Calculated properties

Compound, Space group, Functional, Result
Nb₂In₇N, P-3m1, r2SCAN, unit cell volume (10 atoms) 218.2 Å³
Ni3S, C2, r2SCAN, unit cell volume 187.0 Å³; number of atoms in the cell 16
ordered CaTe₀.₅S₀.₅, P4/mmm, PBEsol, unit cell volume (4 atoms) 108.4 Å³
InGa₄P₄Sb, Cm, r2SCAN, unit cell volume 456.7 Å³; number of formula units Z 2
rock-salt hafnium(IV) carbide, Fm-3m, vdW-DF3-opt2, unit cell volume 99.28 Å³; number of atoms in the cell 8
Ta2Pt3, Fmmm, PBEsol, unit cell volume (Z = 4) 314.8 Å³
Pt₃Ni₂In, P4/mmm, PBEsol, unit cell volume 85.27 Å³; number of formula units Z 1
marinite Li₂Fe(SO₄)₂, -, r²SCAN+U, unit cell volume 306.8 Å³; number of formula units Z 2
Ba₂ScNbO₆, Amm2, PBE, unit cell volume (20 atoms) 292.5 Å³
LiLaB₂O₅, C2, r2SCAN, unit cell volume 201.1 Å³; number of formula units Z 2
Pd2CuIn, P4/mmm, HSE03, unit cell volume 61.82 Å³; number of formula units Z 1
YAlO3, R32, PBE, unit cell volume (hexagonal axes) 349.1 Å³; number of atoms in the cell 30
columbium, Fd-3m, MACE-MPA-0 (machine-learned potential), unit cell volume 455.1 Å³; number of atoms in the cell 24
Ba₂Sr₃Ge₃Si₄, P-62m, r2SCAN, unit cell volume 326.3 Å³; number of formula units Z 1; volume per atom 27.19 Å³
β-iron(II) sulphate, -, r²SCAN+U, unit cell volume 286.1 Å³; number of atoms in the cell 24
YScPb, I4/mmm, PET-OMat-S (machine-learned potential), unit cell volume 330.5 Å³; number of formula units Z 4